First-principles data

Formula	Space group	System	Method	Interfacial adhesion work with MgO(001) computed using r2SCAN+rVV10 [J/m^2]	r2SCAN+rVV10 wetting ratio with MgO(001)
Ti4Re2Co3Be	P4/mmm	partner: MgO(001)	r2SCAN+rVV10	2.57	0.48